DFT results

r²SCAN gives Ca2RuAlO6 (space group Fm-3m) (remark: not the ground state) a volume of the conventional unit cell (40 atoms) of 434.4 Å³.
GGA-PBEsol predicts that PtIrHo2 (space group P4/mmm) has a conventional cell volume (Z = 1) of 78.16 Å³.
GGA-PBEsol gives TiPtGeSi (space group P4mm) a unit cell volume of 60.05 Å³, a number of formula units Z of 1 and a volume per atom of 15.01 Å³.
r²SCAN gives CuNiY2 (space group P2_1/m) a unit cell volume of 166.0 Å³ and a number of atoms in the cell of 8.
r2SCAN+rVV10 predicts that CdInPSe (space group R3m) has a unit-cell volume (hexagonal axes, Z = 3) of 321.8 Å³ and a volume per atom of 26.82 Å³.
HSE gives Cu2MnSnS4 (copper manganese tin sulfide) (space group Fmm2) a cell volume (Z = 4) of 665.9 Å³.
GGA-PBE gives TlSmSe2 (space group R-3m) a unit cell volume (hexagonal axes, Z = 3) of 368.0 Å³ and a volume per atom of 30.67 Å³.
GGA-PBEsol gives BiNa2RbHg3As (space group P3m1) a cell volume V of 240.2 Å³ and a number of formula units Z of 1.
r²SCAN gives CuY3Ge3 (space group C2/m) a cell volume (Z = 4) of 586.3 Å³.
r2SCAN+rVV10 predicts that C20H18Br2O4 (space group P-1) has a unit cell volume (Z = 1) of 451.9 Å³.
r²SCAN gives VCr3Ni3 (space group P21/m) a unit cell volume of 330.7 Å³ and a number of atoms in the cell of 28.
CHGNet 0.3.0+D3(BJ) (machine-learned potential) predicts that C4H12F4O2S2Sn2 (space group P-1) has a cell volume V (26 atoms) of 287.5 Å³.
GGA-PBEsol predicts that Ti2NF2Br (space group Pmmm) has a volume of the unit cell of 84.34 Å³ and a number of atoms in the cell of 6.
HSE06+D3(BJ) predicts that NbTaO4 (space group R3m) has a unit cell volume (hexagonal axes) of 213.4 Å³ and a number of atoms in the cell of 18.
LAK gives Sn2Ta2O7 (space group Fd-3m) a volume of the conventional unit cell (88 atoms) of 1235 Å³.
GGA-PBEsol gives GaNi2Sb (space group Pmn2_1) a cell volume V of 117.9 Å³ and a number of atoms in the cell of 8.
r2SCAN+rVV10 predicts that NiCrS2 (space group R3m) has a cell volume (hexagonal axes) of 184.7 Å³ and a number of formula units Z of 3.
GGA-PBEsol predicts that Ag4AuBa5 (space group P4/mmm) has a unit cell volume of 315.6 Å³ and a number of formula units Z of 1.
HSE gives AlGa2TlAs4 (space group I-42m) a unit cell volume (Z = 2) of 392.8 Å³.
r²SCAN predicts that Al4Cu2AsPSe4 (space group C222) has a unit cell volume of 518.4 Å³ and a number of formula units Z of 2.
r2SCAN+rVV10 gives In2Te5(I) (space group Cc) a unit cell volume (28 atoms) of 982.0 Å³.
rSCAN gives BiSe (space group Fm-3m) a unit cell volume (Z = 4) of 229.7 Å³.
r²SCAN gives Ca2SrN2 (space group P-3m1) a unit cell volume (Z = 1) of 92.15 Å³.
r²SCAN predicts that Mo3S4 (space group Amm2) has a unit cell volume (28 atoms) of 517.7 Å³.